Calculated properties

Cd₂MgSeTe₂ in Imm2 was studied in PBEsol, where its lowest optical phonon frequency at Γ (imaginary shown as negative) equals 33.48 cm^-1, its mean linear expansion coefficient α at 300 K equals 3.703 ppm/K, its Grüneisen γ(300 K) equals 0.376, its Cp (300 K) equals 143.94 J/(mol K) and its S_298.15 equals 260.58 J/(mol K). Within r2SCAN+rVV10, In₄SnTe₃ in I4/mcm is found to have a hull distance of 112 meV atom⁻¹, a cohesive energy (E_coh) of 2.91 eV/atom, a DOS at EF of 0.07 per eV per atom, an unrenormalised electronic heat capacity coefficient of 1.28 mJ/(mol K²), a density ρ of 6.68 g/cc and a formation energy E_f calculated with spin–orbit coupling (SOC) of -0.210 eV/atom. Within PBEsol+DMFT, Lu₄FeZn₃ in P4/mmm is found to have a Sommerfeld parameter γ of 16.776 mJ/(mol K²). MgTi₂C in R3̄m was studied in PBEsol+DMFT, where its Sommerfeld parameter γ equals 6.688 mJ/(mol K²).